First-principles data

1. Co2Pt3Ni2 in I4mm: r²SCAN (remark: another spin order may be lower) net moment per formula unit 6.41 μB
2. Ba₂SrRuO₆ in I4/m: r2SCAN+D3(BJ) (remark: not the ground state) net moment per formula unit 2.0 μB
3. Ni₂RuIr₂ in Immm: r²SCAN net moment per formula unit 1.4 μB
4. Cs2TeI2Cl4 in P-1: r2SCAN+rVV10 net moment per formula unit 0.00 μB
5. CoCu4 in R-3m: r²SCAN net moment per formula unit 1.81 μB
6. Ca122 (CaFe₂As₂) in P3̄m1: rev-vdW-DF2 (remark: not the ground state) net moment per formula unit 5.00 μB
7. Nb₅CrGa₂ in P4̄m2: RPBE (remark: another spin order may be lower) net moment per formula unit 1.59 μB
8. SmTiPt₆ in P4/mmm: r²SCAN (remark: 4f moments left out) net moment per formula unit 0.00 μB
9. Sc₂MnNi₃ in Cmmm: optB88-vdW (remark: another spin order may be lower) net moment per formula unit 3.90 μB
10. BaAlO(BO₃) in P3: PBEsol net moment per formula unit 0.00 μB
11. Zr₂MoReN₄ in Pmn2₁: r²SCAN net moment per formula unit 0.00 μB
12. potassium iron(II) fluoride (KFeF₃) in Cmmm: r2SCAN+U net moment per formula unit 0.00 μB
13. Cs₅KAsI₃ in P3m1: r²SCAN net moment per formula unit 0.00 μB
14. LiCa₃YMg₃SeS₇ in R3m: r²SCAN net moment per formula unit 0.00 μB
15. NbNi₁₂In₃ in P4/mmm: PBE (remark: another spin order may be lower) net moment per formula unit 1.20 μB
16. Sr₃IrO₅ in Pnnm: r²SCAN net moment per formula unit 0.00 μB
17. NiPt₂ in Pnma: r²SCAN net moment per formula unit 1.63 μB
18. copper(II) hexafluorotitanate (CuTiF₆) in P1̄: r2SCAN+rVV10 net moment per formula unit 0.00 μB
19. Gd3Al2 in P42/mnm: r²SCAN net moment per formula unit 24.76 μB
20. YAgAl₂ in R3̄m: r²SCAN net moment per formula unit 0.00 μB
21. LiInSiO₄ in Pnma: r²SCAN net moment per formula unit 0.00 μB
22. Ba₁₆AcSn₁₅O₄₇F in P1: B3LYP net moment per formula unit 0.00 μB
23. MnCoRhSn in Pmmm: HSE06 (remark: doubtful: it relaxed to a cell whose proportions differ from the given one's by over 8%; another spin order may be lower) net moment per formula unit 6.06 μB
24. Gd₃Rh₂Ga₂ in Pbcm: PBE+U (remark: another spin order may be lower) net moment per formula unit 21.72 μB
25. η-Ti₄Ni₂O: BLYP (remark: in its own antiferromagnetic order) net moment per formula unit 0.00 μB
26. TmCo₂B₂C in I4/mmm: MS0 (remark: another spin order may be lower) net moment per formula unit 2.87 μB
27. GdSn₃ in P4/mmm: PBEsol net moment per formula unit 0.00 μB
28. PbAl₂TiO₆ in P3̄m1: PBE+D3(BJ) net moment per formula unit 0.25 μB
29. Ni2Te3 in R-3m: r2SCAN+rVV10 net moment per formula unit 0.00 μB
30. V₃Co₃Ga₂ in R3m: r²SCAN net moment per formula unit 0.00 μB
31. Cu₂Cd₃P₁₀ in R3m: PBE net moment per formula unit 0.00 μB
32. WMnB8 in P2/m: PBEsol (remark: another spin order may be lower) net moment per formula unit 0.58 μB